Computed values

r2SCAN gives Cd<sub>2</sub>(PO<sub>4</sub>)(OH) in P-1, no. 2 an energy above hull of 9 meV/atom, a cohesive energy of 4.25 eV/atom and a density of 4.73 g/cm³. r2SCAN gives thorium tungsten nitride (Th<sub>3</sub>WN<sub>6</sub>) in Cmc2<sub>1</sub>, no. 36 an energy above hull of 0.0 meV/atom, a cohesive energy of 7.13 eV/atom, a density of 9.90 g/cm³ and a formation energy with spin-orbit coupling of -1.666 eV/atom. r2SCAN+U+rVV10 gives thallium cadmium manganese bromide (Tl<sub>2</sub>CdMnBr<sub>6</sub>) in R-3, no. 148 an energy above hull of 51 meV/atom, a density of 5.85 g/cm³ and a formation energy with spin-orbit coupling of -1.006 eV/atom. r2SCAN predicts that yttrium manganese sulfide (Y<sub>2</sub>MnS<sub>4</sub>) in Cmc2<sub>1</sub>, no. 36 has an energy above hull of 37 meV/atom, a cohesive energy of 5.33 eV/atom and a density of 3.97 g/cm³. When it is measured, the density is 3.94 g/cm³ (MnY2S4 type). r2SCAN+U gives LiCr<sub>2</sub>(PO<sub>4</sub>)<sub>3</sub> in Cc, no. 9 an energy above hull of 41 meV/atom and a density of 3.15 g/cm³. r2SCAN+rVV10 predicts that thallium bismuth plutonium selenide (Tl<sub>2</sub>BiPuSe<sub>4</sub>) in P2/m, no. 10 has an energy above hull of 0.0 meV/atom, a cohesive energy of 3.67 eV/atom, a density of 8.22 g/cm³ and a formation energy with spin-orbit coupling of -0.867 eV/atom. r2SCAN+rVV10 gives ordered BiOI<sub>0.5</sub>Br<sub>0.5</sub> in P4mm, no. 99 an energy above hull of 4 meV/atom, a cohesive energy of 3.48 eV/atom, a density of 7.99 g/cm³ and a formation energy with spin-orbit coupling of -1.036 eV/atom. r2SCAN predicts that bismuth gold oxide (BiAuO<sub>2</sub>) in P6<sub>3</sub>/mmc, no. 194 has an energy above hull of 140 meV/atom, a cohesive energy of 3.57 eV/atom, a density of 9.87 g/cm³ and a formation energy with spin-orbit coupling of -0.593 eV/atom. r2SCAN+U predicts that VPO<sub>4</sub>·H<sub>2</sub>O in C2/c, no. 15 has an energy above hull of 0.0 meV/atom and a density of 3.11 g/cm³. r2SCAN+U predicts that Co<sub>2</sub>HTeO<sub>6</sub> in P1, no. 1 has an energy above hull of 49 meV/atom, a density of 5.32 g/cm³ and a formation energy with spin-orbit coupling of -1.179 eV/atom. r2SCAN gives Na2TmWO4(PO4) in Ibca (remark: 4f levels left out) an energy above hull of 22 meV/atom, a density of 5.08 g/cm³ and a formation energy with spin-orbit coupling of -2.772 eV/atom. r2SCAN+rVV10 predicts that Cs2GeTe4 in Pnma has an energy above hull of 0.0 meV/atom, a cohesive energy of 2.96 eV/atom, a density of 5.09 g/cm³ and a formation energy with spin-orbit coupling of -0.725 eV/atom. When Cs2GeTe4 (orthorhombic) is measured, the density is 5.06 g/cm³ (single crystal, X-ray density from lattice parameters). r2SCAN+rVV10 gives silver bismuth neptunium sulfide (AgBiNpS<sub>4</sub>) in Imma, no. 74 an energy above hull of 20 meV/atom, a cohesive energy of 4.24 eV/atom, a density of 6.29 g/cm³ and a formation energy with spin-orbit coupling of -0.908 eV/atom. r2SCAN gives ZnCo2S4 in Fd-3m an energy above hull of 5 meV/atom, a cohesive energy of 3.89 eV/atom and a density of 4.70 g/cm³. r2SCAN+U predicts that La<sub>4</sub>Cu<sub>2</sub>ZnMoO<sub>12</sub> in C2/m, no. 12 has an energy above hull of 18 meV/atom and a density of 5.72 g/cm³. r2SCAN+rVV10 gives ordered Rb<sub>0.5</sub>K<sub>0.25</sub>Na<sub>0.25</sub>Br in P2/m, no. 10 an energy above hull of 26 meV/atom, a cohesive energy of 3.12 eV/atom and a density of 3.27 g/cm³. r2SCAN+U+rVV10 predicts that barium silver manganese bromide (BaAg<sub>2</sub>MnBr<sub>8</sub>) in P-1, no. 2 has an energy above hull of 63 meV/atom and a density of 4.85 g/cm³. r2SCAN+rVV10 gives ordered Rb<sub>0.5</sub>K<sub>0.5</sub>InCl<sub>2</sub> in P2/m, no. 10 an energy above hull of 100 meV/atom, a cohesive energy of 3.13 eV/atom and a density of 3.18 g/cm³. r2SCAN+rVV10 gives Cs3Tl3CdCl8 in R-3m an energy above hull of 69 meV/atom, a cohesive energy of 3.08 eV/atom, a density of 4.20 g/cm³ and a formation energy with spin-orbit coupling of -1.629 eV/atom. r2SCAN+U+rVV10 predicts that K2Fe2Br7 in P-1 has an energy above hull of 38 meV/atom and a density of 3.42 g/cm³. r2SCAN predicts that rubidium silver niobium oxide (Rb<sub>2</sub>AgNbO<sub>4</sub>) in I-4, no. 82 has an energy above hull of 56 meV/atom, a cohesive energy of 4.77 eV/atom and a density of 4.65 g/cm³. r2SCAN+U+rVV10 predicts that NaMnIBr<sub>2</sub> in P2<sub>1</sub>/m, no. 11 has an energy above hull of 46 meV/atom, a density of 3.99 g/cm³ and a formation energy with spin-orbit coupling of -1.298 eV/atom. r2SCAN+rVV10 gives TlBiHg2Br4 in Cm an energy above hull of 97 meV/atom, a cohesive energy of 2.11 eV/atom, a density of 7.11 g/cm³ and a formation energy with spin-orbit coupling of -0.492 eV/atom. r2SCAN+rVV10 predicts that C8H20Cu4N2O18P4 in P-1 has an energy above hull of 198 meV/atom, a cohesive energy of 4.50 eV/atom and a density of 2.56 g/cm³.